DFT-r2SCAN gives Ti<sub>2</sub>AgZn [P4mm, no. 99] an unscreened plasma frequency of 3.61 eV, an RMS Fermi velocity of 4.01 ×10⁵ m/s, a bulk resistivity × electron mean free path of 16.5 ×10⁻¹⁶ Ω m², a plasma frequency along the direction where it is lowest of 3.48 eV, a maximum Drude plasma frequency of 3.86 eV and an electrical resistivity times electron mean free path (ρ·λ) for transport along the best axis of 15.7 ×10⁻¹⁶ Ω m². r2SCAN+rVV10 shifted to the HSE06 gap predicts that C<sub>4</sub>H<sub>4</sub>BaO<sub>6</sub> [P2<sub>1</sub>2<sub>1</sub>2<sub>1</sub>, no. 19] has a refractive index n<sub>a</sub> at 589 nm of 1.70, a refractive index at 589 nm for light polarized along b of 1.69 and a refractive index n in the crystallographic c direction at λ = 589 nm of 1.63. DFT-r2SCAN predicts that ScMgNiPt [F-43m, no. 216] has a NN Mg–Ni separation of 2.73 angstrom, a NN Sc–Ni separation of 2.73 angstrom and a NN Sc–Pt separation of 2.73 angstrom. DFT-r2SCAN gives NiAuAs2 [P-3m1] a calculated band gap including spin-orbit coupling of 0.00 eV. r2SCAN+rVV10 predicts that Cs<sub>5</sub>P<sub>5</sub>Se<sub>12</sub> [P-4, no. 81] has an energy above the ground-state hull of 0.0 meV per atom, a cohesive energy of 3.20 eV per atom and a mass density of 4.05 g/cc. DFT-PBEsol gives YSc<sub>4</sub>Ir<sub>5</sub> [P4/mmm, no. 123] a volume per atom of 17 Å³ per atom. HSE06 + SOC gives Sc<sub>2</sub>SiS [R-3m, no. 166] an intrinsic carrier density at 300 K of 1.4e+21 cm⁻³, an intrinsic carrier density at 600 K of 1.4e+21 cm⁻³ and an intrinsic carrier density at 900 K of 1.5e+21 cm⁻³. DFT-r2SCAN predicts that the Ti<sub>3</sub>MoRh(010) surface [Cmcm, no. 63] has a r2SCAN-calculated energy of nondissociative adsorption of H<sub>2</sub>O of -0.83 eV.